Computed values

crystal, space group, system, functional, remark, result
KNaNdTaO5, P4/nmm, K vacancy, r2SCAN with HSE06 band edges, further charges may be stable, zero-phonon transition energy for electron capture by the q = 0 defect 3.82 eV; reorganization energy for electron capture by the q = 0 defect 1.81 eV; mean phonon energy E_ph for capture of an electron by the 0 charge state 48 meV; Huang–Rhys factor (lower bound) for electron capture in the 0 charge state 37.8; classical ΔE_b for nonradiative electron capture at charge 0 0.56 eV; luminescence band maximum for radiative capture of an electron by the defect with charge 0 2.01 eV
BaZn(CO3)F2, P63/m, O vacancy, r2SCAN with HSE06 band edges, further charges may be stable, zero-phonon transition energy for electron capture by the q = +2 defect 4.13 eV; reorganization energy for electron capture by the q = +2 defect 3.45 eV; mean phonon energy E_ph for capture of an electron by the +2 charge state 26 meV; Huang–Rhys factor (lower bound) for electron capture in the +2 charge state 131.6; classical ΔE_b for nonradiative electron capture at charge +2 0.03 eV
rubidium samarium oxide RbSmO2, "R-3m, no. 166", Sm-on-Rb antisite defect (Sm_Rb), r2SCAN with HSE06 band edges, further charges may be stable, "ZPL position for hole capture by a center of charge +1 4.21 eV; Franck–Condon shift for hole capture at charge +1 1.11 eV; average phonon energy for hole capture in charge state +1 39 meV; Huang–Rhys factor (lower bound) for hole capture in the +1 charge state 28.5; classical barrier for nonradiative hole capture in charge state +1 2.14 eV; E_em (radiative h⁺ capture, initial charge +1) 3.09 eV"
CuAlS2 (copper aluminum disulfide), "P-4m2, no. 115", S interstitial (S_i), r2SCAN with HSE06 band edges, further charges may be stable, ZPL position for hole capture by a center of charge -2 1.97 eV
strontium bismuth oxide Sr2Bi2O5, "P2_1/m, no. 11", "substitutional F on the O site (F_O), 4f site at (0.19, 0.51, 0.93)", r2SCAN with HSE06 band edges, -, "ZPL position for hole capture by a center of charge 0 2.66 eV; Franck–Condon shift for hole capture at charge 0 1.18 eV; average phonon energy for hole capture in charge state 0 33 meV; classical barrier for nonradiative hole capture in charge state 0 0.46 eV; E_em (radiative h⁺ capture, initial charge 0) 1.47 eV; full width at half maximum of the emission band at 300 K for hole capture at charge 0 0.62 eV"
magnesium gallium fluoride MgGaF5, "C222_1, no. 20", Ga-on-Mg antisite defect (Ga_Mg), r2SCAN with HSE06 band edges, -, "ZPL position for hole capture by a center of charge -1 6.85 eV; Franck–Condon shift for hole capture at charge -1 1.80 eV; average phonon energy for hole capture in charge state -1 53 meV; Huang–Rhys factor (lower bound) for hole capture in the -1 charge state 34.0; classical barrier for nonradiative hole capture in charge state -1 3.53 eV; E_em (radiative h⁺ capture, initial charge -1) 5.04 eV"
Nb2O2(SO4)3, "Pna2_1, no. 33", Li at an interstitial site (Li_i), r2SCAN with HSE06 band edges, -, "ZPL position for hole capture by a center of charge 0 3.87 eV; Franck–Condon shift for hole capture at charge 0 0.47 eV; average phonon energy for hole capture in charge state 0 108 meV; Huang–Rhys factor (lower bound) for hole capture in the 0 charge state 4.3; classical barrier for nonradiative hole capture in charge state 0 6.24 eV; E_em (radiative h⁺ capture, initial charge 0) 3.41 eV"
Sr3(BO3)P, "P6_3/mmc, no. 194", O vacancy (V_O), r2SCAN with HSE06 band edges, -, zero-phonon transition energy for electron capture by the q = +1 defect 1.82 eV; reorganization energy for electron capture by the q = +1 defect 0.90 eV; mean phonon energy E_ph for capture of an electron by the +1 charge state 75 meV; Huang–Rhys factor (lower bound) for electron capture in the +1 charge state 12.0; classical ΔE_b for nonradiative electron capture at charge +1 0.23 eV; luminescence band maximum for radiative capture of an electron by the defect with charge +1 0.92 eV
α-beryllium iodide, -, substitutional Se on the I site (Se_I), r2SCAN+rVV10 with HSE06 band edges, -, zero-phonon transition energy for electron capture by the q = 0 defect 3.05 eV; reorganization energy for electron capture by the q = 0 defect 0.58 eV; mean phonon energy E_ph for capture of an electron by the 0 charge state 44 meV; classical ΔE_b for nonradiative electron capture at charge 0 2.66 eV; luminescence band maximum for radiative capture of an electron by the defect with charge 0 2.48 eV; emission bandwidth at 300 K for electron capture by a center of charge 0 0.45 eV
ZrF4 (zirconium tetrafluoride), "P2_1/c, no. 14", H at an interstitial site (H_i), r2SCAN with HSE06 band edges, -, "ZPL position for hole capture by a center of charge 0 6.39 eV; Franck–Condon shift for hole capture at charge 0 1.28 eV; average phonon energy for hole capture in charge state 0 83 meV; Huang–Rhys factor (lower bound) for hole capture in the 0 charge state 15.4; classical barrier for nonradiative hole capture in charge state 0 5.09 eV; E_em (radiative h⁺ capture, initial charge 0) 5.11 eV"
Li4Ca2MgSi2N6, "C2/m, no. 12", substitutional Al on the Si site (Al_Si), r2SCAN with HSE06 band edges, further charges may be stable, zero-phonon transition energy for electron capture by the q = 0 defect 3.65 eV; reorganization energy for electron capture by the q = 0 defect 0.78 eV; mean phonon energy E_ph for capture of an electron by the 0 charge state 69 meV; Huang–Rhys factor (lower bound) for electron capture in the 0 charge state 11.3; classical ΔE_b for nonradiative electron capture at charge 0 2.65 eV; luminescence band maximum for radiative capture of an electron by the defect with charge 0 2.87 eV
L-Mg2NF, -, F vacancy (V_F), r2SCAN with HSE06 band edges, -, "ZPL position for hole capture by a center of charge 0 2.29 eV; Franck–Condon shift for hole capture at charge 0 0.86 eV; average phonon energy for hole capture in charge state 0 54 meV; Huang–Rhys factor (lower bound) for hole capture in the 0 charge state 16.0; classical barrier for nonradiative hole capture in charge state 0 0.60 eV; E_em (radiative h⁺ capture, initial charge 0) 1.43 eV"
diamond (carbon), -, Ag substitutional (Ag_C), hybrid DFT (HSE06), -, "ZPL position for hole capture by a center of charge -1 2.94 eV; Franck–Condon shift for hole capture at charge -1 0.16 eV; average phonon energy for hole capture in charge state -1 85 meV; Huang–Rhys factor (lower bound) for hole capture in the -1 charge state 1.9; classical barrier for nonradiative hole capture in charge state -1 12.37 eV; E_em (radiative h⁺ capture, initial charge -1) 2.78 eV"
rhombohedral boron carbide, -, "substitutional Al on the C site (Al_C), Wyckoff position 3a (0, 0, 0)", r2SCAN with HSE06 band edges, -, "ZPL position for hole capture by a center of charge -1 2.04 eV; Franck–Condon shift for hole capture at charge -1 0.20 eV; average phonon energy for hole capture in charge state -1 77 meV; classical barrier for nonradiative hole capture in charge state -1 4.33 eV; E_em (radiative h⁺ capture, initial charge -1) 1.84 eV; full width at half maximum of the emission band at 300 K for hole capture at charge -1 0.30 eV"
ordered Mg0.125Zn0.875O, "P3m1, no. 156", O interstitial (O_i), r2SCAN with HSE06 band edges, further charges may be stable, zero-phonon transition energy for electron capture by the q = +1 defect 2.02 eV; reorganization energy for electron capture by the q = +1 defect 0.33 eV; mean phonon energy E_ph for capture of an electron by the +1 charge state 76 meV; Huang–Rhys factor (lower bound) for electron capture in the +1 charge state 4.3; classical ΔE_b for nonradiative electron capture at charge +1 2.19 eV; luminescence band maximum for radiative capture of an electron by the defect with charge +1 1.70 eV
Be2SnSiAs4, "I-4, no. 82", substitutional O on the As site (O_As), r2SCAN with HSE06 band edges, -, zero-phonon transition energy for electron capture by the q = 0 defect 0.69 eV; reorganization energy for electron capture by the q = 0 defect 0.42 eV; mean phonon energy E_ph for capture of an electron by the 0 charge state 30 meV; classical ΔE_b for nonradiative electron capture at charge 0 0.04 eV
SrBiO2Br, Cmcm, Sr on Bi's site, r2SCAN with HSE06 band edges, further charges may be stable, zero-phonon transition energy for electron capture by the q = 0 defect 3.18 eV; reorganization energy for electron capture by the q = 0 defect 1.31 eV; mean phonon energy E_ph for capture of an electron by the 0 charge state 42 meV; Huang–Rhys factor (lower bound) for electron capture in the 0 charge state 30.9; classical ΔE_b for nonradiative electron capture at charge 0 0.66 eV; luminescence band maximum for radiative capture of an electron by the defect with charge 0 1.87 eV
Sr2V2O7 (strontium pyrovanadate), "C2/m, no. 12", Sr vacancy (Vac_Sr), r2SCAN with HSE06 band edges, -, zero-phonon transition energy for electron capture by the q = -1 defect 3.28 eV; reorganization energy for electron capture by the q = -1 defect 0.86 eV; mean phonon energy E_ph for capture of an electron by the -1 charge state 75 meV; Huang–Rhys factor (lower bound) for electron capture in the -1 charge state 11.4; classical ΔE_b for nonradiative electron capture at charge -1 1.71 eV; luminescence band maximum for radiative capture of an electron by the defect with charge -1 2.42 eV
anatase titanium dioxide, -, Cl at an interstitial site (Cl_i), DD-RSH-CAM, -, "ZPL position for hole capture by a center of charge -1 3.07 eV; Franck–Condon shift for hole capture at charge -1 1.54 eV; average phonon energy for hole capture in charge state -1 55 meV; Huang–Rhys factor (lower bound) for hole capture in the -1 charge state 27.8; classical barrier for nonradiative hole capture in charge state -1 0.38 eV; E_em (radiative h⁺ capture, initial charge -1) 1.53 eV"
Sr2RhSbO6, "P2_1/c, no. 14", Rh-on-Sr antisite defect (Rh_Sr), r2SCAN with HSE06 band edges, -, ZPL position for hole capture by a center of charge 0 1.33 eV; classical barrier for nonradiative hole capture in charge state 0 0.08 eV
Zr3SiO8, "I-42m, no. 121", "substitutional F on the O site (F_O), lattice site 8i, frac. coords [0.19, 0.19, 0.16]", r2SCAN with HSE06 band edges, further charges may be stable, "ZPL position for hole capture by a center of charge 0 4.80 eV; Franck–Condon shift for hole capture at charge 0 0.84 eV; average phonon energy for hole capture in charge state 0 77 meV; Huang–Rhys factor (lower bound) for hole capture in the 0 charge state 11.0; classical barrier for nonradiative hole capture in charge state 0 4.67 eV; E_em (radiative h⁺ capture, initial charge 0) 3.96 eV"
ordered Ga0.75Al0.25N, "Cm, no. 8", N-on-Al antisite defect (N_Al), r2SCAN with HSE06 band edges, -, "ZPL position for hole capture by a center of charge 0 2.01 eV; Franck–Condon shift for hole capture at charge 0 0.53 eV; average phonon energy for hole capture in charge state 0 63 meV; classical barrier for nonradiative hole capture in charge state 0 1.03 eV; E_em (radiative h⁺ capture, initial charge 0) 1.48 eV; full width at half maximum of the emission band at 300 K for hole capture at charge 0 0.47 eV"
Cu2ZnSiSe2S2, "C2, no. 5", S vacancy (V_S), r2SCAN with HSE06 band edges, further charges may be stable, "ZPL position for hole capture by a center of charge -1 1.37 eV; Franck–Condon shift for hole capture at charge -1 0.21 eV; average phonon energy for hole capture in charge state -1 25 meV; Huang–Rhys factor (lower bound) for hole capture in the -1 charge state 8.6; classical barrier for nonradiative hole capture in charge state -1 1.56 eV; E_em (radiative h⁺ capture, initial charge -1) 1.16 eV"
orthorhombic calcium zirconate, "Pnma, no. 62", substitutional Nb on the Zr site (Nb_Zr), hybrid DFT (HSE06), -, "ZPL position for hole capture by a center of charge 0 4.32 eV; Franck–Condon shift for hole capture at charge 0 1.04 eV; average phonon energy for hole capture in charge state 0 83 meV; Huang–Rhys factor (lower bound) for hole capture in the 0 charge state 12.5; classical barrier for nonradiative hole capture in charge state 0 2.59 eV; E_em (radiative h⁺ capture, initial charge 0) 3.28 eV"
AgScP2S6, "P-31c, no. 163", substitutional Br on the S site (Br_S), r2SCAN+rVV10 with HSE06 band edges, further charges may be stable, "ZPL position for hole capture by a center of charge -1 1.56 eV; Franck–Condon shift for hole capture at charge -1 0.73 eV; average phonon energy for hole capture in charge state -1 24 meV; classical barrier for nonradiative hole capture in charge state -1 0.23 eV; E_em (radiative h⁺ capture, initial charge -1) 0.83 eV; full width at half maximum of the emission band at 300 K for hole capture at charge -1 0.47 eV"
YMgInS4, Imma, Li on Mg's site, r2SCAN with HSE06 band edges, -, zero-phonon transition energy for electron capture by the q = 0 defect 1.11 eV; reorganization energy for electron capture by the q = 0 defect 0.65 eV; mean phonon energy E_ph for capture of an electron by the 0 charge state 25 meV; Huang–Rhys factor (lower bound) for electron capture in the 0 charge state 25.6; classical ΔE_b for nonradiative electron capture at charge 0 0.08 eV; luminescence band maximum for radiative capture of an electron by the defect with charge 0 0.45 eV
Mg3SeS2, "Immm, no. 71", S vacancy (V_S), r2SCAN with HSE06 band edges, further charges may be stable, "ZPL position for hole capture by a center of charge +1 1.89 eV; average phonon energy for hole capture in charge state +1 36 meV; E_em (radiative h⁺ capture, initial charge +1) 1.13 eV"
Ba2TeSe2, "I4/mmm, no. 139", substitutional P on the Se site (P_Se), r2SCAN+rVV10 with HSE06 band edges, -, zero-phonon transition energy for electron capture by the q = 0 defect 1.20 eV; reorganization energy for electron capture by the q = 0 defect 0.43 eV; mean phonon energy E_ph for capture of an electron by the 0 charge state 15 meV; Huang–Rhys factor (lower bound) for electron capture in the 0 charge state 27.9; classical ΔE_b for nonradiative electron capture at charge 0 0.35 eV; luminescence band maximum for radiative capture of an electron by the defect with charge 0 0.77 eV
monoclinic double perovskite Sr2CaMoO6, -, Mo-on-Ca antisite defect (Mo_Ca), r2SCAN with HSE06 band edges, further charges may be stable, "ZPL position for hole capture by a center of charge +3 2.87 eV; Franck–Condon shift for hole capture at charge +3 0.83 eV; average phonon energy for hole capture in charge state +3 75 meV; Huang–Rhys factor (lower bound) for hole capture in the +3 charge state 11.0; classical barrier for nonradiative hole capture in charge state +3 1.26 eV; E_em (radiative h⁺ capture, initial charge +3) 2.04 eV"
CaMg(AsO4)F, C2/c, Si on As's site, r2SCAN with HSE06 band edges, further charges may be stable, zero-phonon transition energy for electron capture by the q = 0 defect 4.76 eV; reorganization energy for electron capture by the q = 0 defect 1.39 eV; mean phonon energy E_ph for capture of an electron by the 0 charge state 62 meV; Huang–Rhys factor (lower bound) for electron capture in the 0 charge state 22.4; classical ΔE_b for nonradiative electron capture at charge 0 2.04 eV; luminescence band maximum for radiative capture of an electron by the defect with charge 0 3.37 eV
dmitryivanovite (monocalcium aluminate), -, "substitutional Ho on the Ca site (Ho_Ca), Wyckoff 4e, x = 0.47, y = 0.24, z = 0.15", r2SCAN with HSE06 band edges, further charges may be stable, "ZPL position for hole capture by a center of charge 0 5.80 eV; Franck–Condon shift for hole capture at charge 0 1.81 eV; average phonon energy for hole capture in charge state 0 62 meV; Huang–Rhys factor (lower bound) for hole capture in the 0 charge state 29.3; classical barrier for nonradiative hole capture in charge state 0 2.20 eV; E_em (radiative h⁺ capture, initial charge 0) 3.99 eV"
Zr2N2Se, P63/mmc, Fe on Zr's site, r2SCAN with HSE06 band edges, further charges may be stable, zero-phonon transition energy for electron capture by the q = 0 defect 0.94 eV; reorganization energy for electron capture by the q = 0 defect 0.43 eV; mean phonon energy E_ph for capture of an electron by the 0 charge state 66 meV; Huang–Rhys factor (lower bound) for electron capture in the 0 charge state 6.5; classical ΔE_b for nonradiative electron capture at charge 0 0.15 eV; luminescence band maximum for radiative capture of an electron by the defect with charge 0 0.50 eV